Computed values

At the r2SCAN+D4 level, Al2InNP2 (Imm2, No. 44) (remark: doubtful) shows a hole mass (harmonic mean over directions) of 0.333 m_e.
According to HSE, the F_O-La_Zr complex in monoclinic ZrO2 (remark: at or just beyond a band edge in HSE06) has a transition level above valence band (0/-2) of 5.25 eV and a transition level below conduction band (0/-2) of -0.05 eV.
At the r²SCAN level, the (101) surface plane of ZrS (I4_1md, No. 109) (terminated by a half-occupied layer of S over Zr and, on the other side, terminated by a half-occupied layer of S over S and Zr) shows a mean surface energy of 1.74 J/m² and a mean tensile surface stress averaged over directions of 1.5 N/m.
At the GGA-PBEsol level, TiHfW2Si2Ge6 (C2, No. 5) shows a volume of 15.3 Å³ per atom.
According to r2SCAN with HSE06 band edges, a V_Ca center in spurrite Ca5Si2O11C (Wyck. 4e, frac. coords [0.33, 0.01, 0.13]) (remark: further charges may be stable) has a transition level above valence band (-1/-2) of 1.79 eV and a transition level below conduction band (-1/-2) of 4.60 eV.
According to at 1064 nm, r2SCAN carried to HSE06's gap by Miller's rule, BONH2 (Cc) (wavelength: 1064) has a largest phase-matched effective d at 1064 nm of 0.00 pm/V, a phase-matched d²/n³ at 1064 nm of 0.00 pm²/V², a powder's d at 1064 nm of 1.16 pm/V and a largest d for like polarisations at 1064 nm of 1.68 pm/V.
According to r2SCAN+U, Co2MgSbO6 (R3, No. 146) has a shear modulus of 85.0 GPa, a Young's modulus of 220 GPa, a Poisson ratio of 0.29, a density of 5.79 g/cm³, a hydrostatic bulk modulus of 175 GPa and a universal anisotropy index of 0.23.
At the r2SCAN+SOC level, conduction electrons in ZrSrF6 (Cmme, No. 67) (remark: The electrons are so heavy that they may hop rather than move in bands, which the calculation assumes) shows a Seebeck coefficient at 900 K (doping 1e+18 per cm³) of -836 μV/K, a Seebeck coefficient at 900 K (doping 1e+19 per cm³) of -637 μV/K, a Seebeck coefficient at 900 K (doping 1e+20 per cm³) of -439 μV/K and a Seebeck coefficient at 900 K (doping 1e+21 per cm³) of -239 μV/K.
According to r²SCAN, In3Fe2Zr3 (P-62m, No. 189) has a volume of 19.6 Å³ per atom.
At the r²SCAN level, Rb2H6TeO10S (P2_1/c, No. 14) shows a calculated band gap of 4.27 eV.
According to r²SCAN, In on Zn's site next to interstitial H in zinc-blende ZnSe (F-43m) has a binding energy (positive if they attract) (In_Zn(+1) + H_i(+1) → In_Zn–H_i(+2)) of -0.49 eV and a binding energy (positive if they attract) (In_Zn(+1) + H_i(-1) → In_Zn–H_i(0)) of 0.77 eV.
At the r2SCAN+rVV10 with HSE06 band edges level, H vacancy in C6H6AgNO3S (P21/c) (site 4e at 0.13 -0.01 0.61, in equilibrium with the phases into which the crystal would decompose) (remark: further charges may be stable) shows a formation energy with Fermi level in mid gap of 1.07 eV.
According to GGA-PBEsol, Cu2TaScCa (I-4m2, No. 119) has a bulk modulus of 83 GPa.
According to r²SCAN, Zn2K2Si8O19 (C2, No. 5) (remark: signs depend on the cell's orientation) has an ions' part of the Pockels coefficient (r12) of -0.79 pm/V, an ions' part of the Pockels coefficient (r43) of -0.18 pm/V, an ions' part of the Pockels coefficient (r22) of 0.13 pm/V, an ions' part of the Pockels coefficient (r32) of -0.07 pm/V, an ions' part of the Pockels coefficient (r61) of -0.16 pm/V and an ions' part of the Pockels coefficient (r52) of -0.18 pm/V.
At the PET-MAD-S 1.6 (machine-learned potential) level, PbZnP2 (P-4m2, No. 115) shows a lowest optical phonon at the zone centre (negative if imaginary) of 64.18 cm⁻¹.
According to HSE12, CaAu2Al (R-3m) has a calculated band gap of 0.00 eV.